r2SCAN gives tetragonal CaSmCuO3Cl (P4/nmm) (calculated at 300 K) a frequency below which heat is carried (50%) of 99 cm-1 and a frequency below which heat is carried (90%) of 461 cm-1.
MACE-MPA-0 (machine-learned potential) gives tetragonal BaZnAlSi2 (I-4m2) (remark: doubtful: it relaxed to a cell whose proportions differ from the given one's by over 8%) an elastic constant C44 of 40.43 GPa, a Poisson's ratio (Hill average) of 0.262, a longitudinal speed of sound in a polycrystal of 4.451 km/s, a transverse speed of sound in a polycrystal of 2.530 km/s and an elastic Debye temperature of 300.0 K.
r2SCAN gives rhombohedral BiZnO3 (R3) a formation energy of -1.20 eV per atom.
r2SCAN predicts that rhombohedral GdPaO4 (R-3m) has an energy above hull of 0.0 meV/atom, a cohesive energy of 7.60 eV/atom, a density of 9.43 g/cm³ and a formation energy with spin-orbit coupling of -3.986 eV/atom.
r2SCAN gives rhombohedral LiLaTi2O6 (R3) an electron effective mass of 1.25 electron masses.
r²SCAN+rVV10 predicts that tetragonal MgHg2Cd2Te5 (I-4m2) (calculated at 300 K) has a median free path (heat carriers) of 7.5 nm, a median speed (heat carriers) of 1.2 km/s and a median lifetime (heat carriers) of 6.4 ps.
r2SCAN predicts that monoclinic ordered AgGa1.5Al0.5 (C2/m) has a field gradient Vzz (Al) of 1.45 ×10²¹ V/m², a field gradient's asymmetry (Al) of 0.70, a quadrupole coupling size (Al) of 5.13 MHz and a highest NQR line (Al) of 1.42 MHz.
r²SCAN + spin-orbit coupling gives Ba2CdAsP (Cmc21) a valence split off energy of 0.095 eV, a valence spin splitting of 0.00 meV, a valence spin splitting coefficient α of 0.07 eV Å and a conduction spin splitting of 0.00 meV.